DFT results

With HSE06 with r²SCAN's spin-orbit shift, we obtain for PtSe2 on WTeS a calculated bandgap of WTeS of 1.649 eV and a calculated bandgap of PtSe2 of 1.741 eV.
With HSE06 with r²SCAN's spin-orbit shift, we obtain for a PtTeS/MoSeTe heterobilayer (remark: unreliable, as it has next to no gap) a calculated bandgap of MoSeTe of 1.59 eV and a calculated bandgap of PtTeS of 1.23 eV.
With HSE06 with r²SCAN's spin-orbit shift, we obtain for a tungsten disulfide/antimony telluride heterobilayer a calculated bandgap of Sb2Te3 of 0.718 eV and a calculated bandgap of WS2 of 2.04 eV.
Calculations on an In2Se3-tet/ZrSeS heterobilayer with HSE06 with r²SCAN's spin-orbit shift yield a calculated bandgap of ZrSeS of 1.376 eV and a calculated bandgap of In2Se3-tet of 1.504 eV.
With HSE06 with r²SCAN's spin-orbit shift, we obtain for a HfSSe/tungsten ditelluride heterobilayer (remark: unreliable, as it has next to no gap) a calculated bandgap of WTe2 of 1.139 eV and a calculated bandgap of HfSSe of 1.411 eV.
Calculations on a zirconium nitride iodide/MoTeSe heterobilayer with HSE06 with r²SCAN's spin-orbit shift yield a calculated bandgap of MoTeSe of 1.59 eV and a calculated bandgap of ZrNI of 1.17 eV.
With HSE06 with r²SCAN's spin-orbit shift, we obtain for a bismuth oxychloride/bismuth tellurochloride heterobilayer a calculated bandgap of BiTeCl of 1.54 eV and a calculated bandgap of BiOCl of 3.51 eV.
With HSE06 with r²SCAN's spin-orbit shift, we obtain for a PbFI/germanium monohydride heterobilayer a calculated bandgap of GeH of 1.952 eV and a calculated bandgap of PbFI of 2.774 eV.